DFT (r2SCAN) predicts that Y₆WO₁₂ in #148 has a magnetic moment of 0.00 μB/formula unit.
DFT (PBEsol) predicts that RaSr3 in P63/mmc has a total magnetic moment per formula unit of 0.00 μ_B.
hybrid DFT (HSE06) gives Sr₉O₆N₂ in #162 a net moment of 0.00 μB/formula unit.
DFT (r2SCAN) predicts that Mn₃Ni₄Zn in #166 has a magnetic moment of 14.70 μB/formula unit.
hybrid DFT (HSE06) gives VSnO₄ in #109 (remark: other calculations of this phase find no net moment) a net moment per formula unit of 1.00 μB.
r2SCAN0 gives HoLuF₆ in #225 (remark: 4f moments left out) a magnetic moment per formula unit of 0.00 μB.
HISS gives orthorhombic dysprosium orthoaluminate (remark: other calculations of this phase find no net moment) a magnetic moment of 5.0 μB per formula unit.
DFT (r2SCAN) predicts that Zr₃Ga in #121 has a total magnetic moment of 0.00 μB per formula unit.